r2SCAN shifted to the HSE06 gap run on Li2CuBr4 (C2/m) finished: calculated optical absorption onset relative to Eg = 0.14 eV, direct-transition absorption onset at α = 10 × 10⁴ cm⁻¹ = 2.43 eV, absorption coefficient at 589 nm from direct transitions = 0.00 per μm, ideal solar cell efficiency for a 0.5 μm thick absorber with direct absorption only = 14.2 %
r2SCAN+SOC run on CsSCN (Pnma), electrons finished: maximum PF/τ at 300 K = 16 ×10¹⁰ W/(m K² s), maximum PF/τ at 600 K = 31 ×10¹⁰ W/(m K² s), maximum PF/τ at 900 K = 42 ×10¹⁰ W/(m K² s)
r²SCAN run on ScFeGe (11-20) surface (P-62m) finished: γ_surf = 1.63 J/m²
r²SCAN run on Ca3Mg2Al4Si4P2 (C2/m) finished: G-modulus = 48 GPa, modulus of elasticity = 114 GPa